Calculated properties

At the r²SCAN with spin–orbit coupling level, CeAg2ZnF8 in P-1 shows a valence spin splitting of 0.00 meV, a valence spin splitting coefficient α of 0.00 eV Å, a conduction spin splitting of 0.00 meV and a conduction spin splitting coefficient α of 0.00 eV Å.
At the r²SCAN level, Ca₂TeO₅ in C2/c shows an electron Frohlich coupling of 2.17, an electron polaron binding of 149 meV, an electron polaron mass of 0.86 m_e, a hole Frohlich coupling of 4.13, a hole polaron binding of 295 meV and a mean longitudinal polar phonon of 67 meV.
According to r²SCAN, TiNb₁₄Sn in P4/mmm has a resistivity times mean free path along worst axis of 8.27 ×10⁻¹⁶ Ω m².
According to r²SCAN+rVV10, Nb₃SeS₃ in Cm has a computed band gap of 0.00 eV.
At the HSE level, Cs3Rb2CuSb2 in R-3m shows a computed band gap of 1.60 eV.
According to r²SCAN with spin–orbit coupling, conduction electrons in Sr₂Sn in Pnma (remark: The undoped crystal's own electrons and holes change the coefficient by 10 μV/K or more up to 10¹⁸ per cm³ at 600 K and up to 10¹⁹ at 900 K, and the second set's often at heavier doping and lower temperature too. Those values hang on the gap, and on giving electrons and holes the same relaxation time. r2SCAN usually makes a gap too narrow. HSE06 gives these bands a gap of 0.57 eV) has a highest power factor over relaxation time (300 K) of 8.2 ×10¹⁰ W/(m K² s), a highest power factor over relaxation time (600 K) of 23 ×10¹⁰ W/(m K² s) and a highest power factor over relaxation time (900 K) of 40 ×10¹⁰ W/(m K² s).
At the r²SCAN level, Nb₄CoRu₅ in C2/m shows a volume of 15.2 Å³/atom.
At the r²SCAN level, WPdPt6 in P4/mmm shows an interband ε2 (3 eV) of 18 and an interband ε2 (5 eV) of 6.1.